## Co19Si8B4 [C2, monoclinic]
r²SCAN results
bare plasma frequency ωpl: 1.80 eV
√⟨v_F²⟩: 2.10 ×10⁵ m/s
ρ·λ: 36.8 ×10⁻¹⁶ Ω m²
minimum plasma energy ħω_p: 1.32 eV
Drude plasma energy (maximum over directions): 2.47 eV
figure of merit ρλ along the optimal transport axis: 23.2 ×10⁻¹⁶ Ω m²

## AuPS2 [Pm, monoclinic], ultrathin sheet, 3 layers thick
HSE06+D3 results
energy of cleavage: 0.3 J/m^2

## FePd3 [P63/mmc, hexagonal]
r²SCAN results
average volume per atom: 14 Å^3/atom

## YSc(BO3)2 [R-3, rhombohedral], p-type carriers
HSE06 with spin–orbit coupling results
thermoelectric power at 600 K and a carrier density of 1e+18 cm⁻³: 809 μV/K
thermoelectric power at 600 K and a carrier density of 1e+19 cm⁻³: 610 μV/K
thermoelectric power at 600 K and a carrier density of 1e+20 cm⁻³: 413 μV/K
thermoelectric power at 600 K and a carrier density of 1e+21 cm⁻³: 219 μV/K

## BaAgZn2 [R-3m, rhombohedral]
GGA-PBEsol results
C13: 21.25 GPa
C33: 58.26 GPa
C44: 7.98 GPa
Poisson's ratio from the Hill-averaged bulk and shear moduli: 0.352
polycrystalline longitudinal sound velocity: 3.170 km s⁻¹
transverse wave speed cT in a polycrystalline solid: 1.513 km s⁻¹

## Mg2TiSnO6 [R3, rhombohedral], p-type carriers
r2SCAN with spin–orbit coupling results
thermoelectric power at 900 K and a carrier density of 1e+18 cm⁻³: 910 μV/K
thermoelectric power at 900 K and a carrier density of 1e+19 cm⁻³: 712 μV/K
thermoelectric power at 900 K and a carrier density of 1e+20 cm⁻³: 513 μV/K
thermoelectric power at 900 K and a carrier density of 1e+21 cm⁻³: 315 μV/K

## SrCdAsI [R-3m, rhombohedral], biaxial ε∥ = +1%, (0001) plane
HSE06+D3(BJ) results
calculated electronic band gap: 1.5 eV

## TbBr [R-3m, rhombohedral]
optB86b-vdW results
average volume per atom: 30 Å^3/atom

## KTi2F7 [P2/m]
r2SCAN+U results
single-crystal elastic constant C11: 138 GPa
single-crystal elastic constant C12: 34.0 GPa
single-crystal elastic constant C13: 72.6 GPa
single-crystal elastic constant C22: 240 GPa
single-crystal elastic constant C23: 21.9 GPa
single-crystal elastic constant C33: 156 GPa

## BaSiTeO6 [P312]
r²SCAN results
hull distance: 18 meV/atom
cohesive energy per atom: 5.18 eV per atom
D_calc: 5.14 g/cc
SOC-corrected formation energy: -2.280 eV per atom

## CoTi4S8 [C2/m, monoclinic]
r²SCAN results
average volume per atom: 18 Å^3/atom

## Hg3Sb2At2 [P-1, triclinic]
r2SCAN+rVV10 results
average volume of mercury atoms by Bader partitioning: 30.0 Å3
average volume of antimony atoms by Bader partitioning: 31.9 Å3
average volume of astatine atoms by Bader partitioning: 43.5 Å3